When AlPSe$_{4}$ (I-4) is calculated with r2SCAN, the volume of the unit cell is 321.6 Å³ and the number of formula units Z is 2. When Ir$_{2}$Ac (Fd-3m) is calculated with r2SCAN, the volume of the unit cell is 481.4 Å³, the number of formula units Z is 8 and the volume per atom is 20.06 Å³. We ran PBE on α-Ti$_{2}$O$_{3}$ and found that its volume of the unit cell (hexagonal axes) is 316.2 Å³, its number of formula units Z is 6 and its volume per atom is 10.54 Å³. When Co7Ni2 (P-31m) is calculated with r2SCAN, the volume of the unit cell is 95.94 Å³, the number of atoms in the cell is 9 and the volume per atom is 10.66 Å³.